At the PBEsol+DMFT level, Ti2VSi2 (P4/mbm) (on the lattice of Hf2VSi2) shows a Sommerfeld coefficient of 9.680 mJ/(mol K²). According to PBEsol+DMFT, BaPdSn (P6$_{3}$/mmc, #194) has a Sommerfeld coefficient of 6.576 mJ/(mol K²). At the PBEsol+DMFT level, delta1-MoN shows a Sommerfeld coefficient of 3.014 mJ/(mol K²). At the PBEsol+DMFT level, La$_{2}$ZrTiSiGe (P222$_{1}$, #17) (1 + 1 superlattice) shows a Sommerfeld coefficient of 21.546 mJ/(mol K²). According to PBEsol+DMFT, Co$_{4}$Al$_{4}$Si$_{3}$Ge (I4mm, #107) has a Sommerfeld coefficient of 16.28 mJ/(mol K²). At the PBEsol+DMFT level, D1a WNi$_{4}$ shows a Sommerfeld coefficient of 13.755 mJ/(mol K²). At the PBEsol+DMFT level, PtPdIn (C2/m, #12) (+5.4% shear strain between [010] and [001]) shows a Sommerfeld coefficient of 2.265 mJ/(mol K²). At the PBEsol+DMFT level, Y$_{2}$Ir$_{2}$Co (Immm, #71) (at 15 GPa) shows a Sommerfeld coefficient of 32.000 mJ/(mol K²). According to PBEsol+DMFT, PdGa7 (Fm-3m) has a Sommerfeld coefficient of 7.992 mJ/(mol K²). According to PBEsol+DMFT, TaRu$_{2}$In (Fm$\bar{3}$m, #225) has a Sommerfeld coefficient of 0.816 mJ/(mol K²). At the PBEsol+DMFT level, NbIr (P4/mmm) shows a Sommerfeld coefficient of 4.154 mJ/(mol K²). According to PBEsol+DMFT, TiIrGeSi (Cmmm) has a Sommerfeld coefficient of 7.416 mJ/(mol K²).